With DFT (r2SCAN), we obtain for Dy4CoCd (No. 216) a K0 of 61 GPa.
Calculations on YZrAs (I4/mmm) with DFT (r2SCAN) yield a Bader volume averaged over Y sites of 17.5 Å3, a Bader volume averaged over Zr sites of 18.8 Å3 and a Bader volume averaged over As sites of 30.2 Å3.
With DFT (r2SCAN), we obtain for CoPd5 (C2/m) a K0 of 179 GPa.
With DFT (r2SCAN), we obtain for Ti4GaC2P (No. 187) a DOS at EF of 0.50 per eV per atom.
Calculations on SrZrO3 (Pnma) (-1.2% uniaxial strain along [100]) with PET-OMAD-S (machine-learned potential) yield a strain energy of 1.237 meV per atom and a tension-positive uniaxial stress of -2.406 GPa.
With DFT (r2SCAN), we obtain for Mn3NiIr12 (No. 123) a net spin moment of 0.0 Bohr magnetons per atom.
Calculations on C on As's site in Cd2SnSiAs4 (I-4) with hybrid DFT (HSE06) yield a (0/1-) level relative to the valence band maximum of 0.02 eV and a (0/1-) level's depth below the conduction band minimum of 0.90 eV.
With hybrid DFT (HSE06), we obtain for a random alloy of Cd0.9Mg0.1CN2 (R-3m) a conduction band edge near k = (0.46, 0, 0.84) relative to the VBM of 3.86 eV.
Calculations on Zr2TeI2 (P63/mmc) (scheme: MBD-FI, parts: layers) with HSE06+MBD-FI yield an E_exf (HSE06+MBD-FI) of 18.8 meV/Å².
With r2SCAN+rVV10, we obtain for Zr2AgNiCu2In2 (No. 115) an electronic DOS in a window of about ±0.2 eV centered on the Fermi energy of 0.243 states/eV per atom.
Calculations on Sc3Mo4 (No. 139) with DFT (r2SCAN) yield an absorptive part of the interband relative permittivity at 0.5 eV of 46, an absorptive part of the interband relative permittivity at 0.75 eV of 32, an absorptive part of the interband relative permittivity at 1 eV of 37, an absorptive part of the interband relative permittivity at 1.25 eV of 33, an absorptive part of the interband relative permittivity at 1.5 eV of 31 and an absorptive part of the interband relative permittivity at 2 eV of 25.
Calculations on Ag3Sc3TiS8 (No. 166) with HSE06+SOC yield a S (undoped, 900 K) of 593 μV K⁻¹.
With DFT (r2SCAN), we obtain for Pd5Hg2In (I4/mmm) a width of the photon-energy interval showing hyperbolic behaviour of 0.00 eV, a chroma C* of 6.6, a L* colour parameter of 81, a CIELAB a* of 2, a color coordinate b* of 6 and a lowest plasma energy ħω_p over all polarisations of 5.02 eV.
With r2SCAN+U, we obtain for ScAlCr2O6 (R3) a stiffness matrix element C11 of 386 GPa, a stiffness matrix element C12 of 168 GPa, a stiffness matrix element C13 of 148 GPa, a stiffness matrix element C33 of 345 GPa, a stiffness matrix element C44 of 131 GPa and a stiffness matrix element C14 of -3.6 GPa.
With DFT (r2SCAN), we obtain for LaAcCuO4 (No. 107) a nearest-neighbour Cu–O distance of 1.91 Å, a nearest-neighbour La–O distance of 2.37 Å and a nearest-neighbour Ac–O distance of 2.45 Å.
With r2SCAN+SOC, we obtain for negative charge carriers (e⁻) in ordered Mg0.75Cd0.25Se (No. 215) a Seebeck coefficient at 900 K and a carrier concentration of 1e+18 cm⁻³ of -432 μV K⁻¹, a Seebeck coefficient at 900 K and a carrier concentration of 1e+19 cm⁻³ of -240 μV K⁻¹ and a Seebeck coefficient at 900 K and a carrier concentration of 1e+20 cm⁻³ of -88 μV K⁻¹.